Simulation summary

With DFT-PBEsol, we obtain for MnTh2N4 (I4/mmm) a total magnetic moment of 0.00 μB per formula unit.